Calculated properties

[PBEsol+DMFT] Ba2CuSeO6 (No. 225): maximum long-time d-shell magnetic moment in the paramagnetic phase = 0.887 μ_B, instantaneous d-shell moment (maximum over sites) = 0.968 μ_B
[HSE06, as a correction to r2SCAN+rVV10] K4ThO4 (110) surface (No. 114): surface IP_HSE06 = 3.71 eV, depth of the HSE06 conduction band edge below the vacuum level at the most stable surface = 0.01 eV
[r2SCAN+U] CaLaFeTaO6 (No. 7): size of the Ta NMR quadrupolar coupling CQ = 387 MHz, highest nuclear quadrupole resonance frequency of tantalum = 75.0 MHz
[r2SCAN+rVV10] C21H17NO (No. 7): size of the N NMR quadrupolar coupling CQ = 4.34 MHz, highest nuclear quadrupole resonance frequency of nitrogen = 3.43 MHz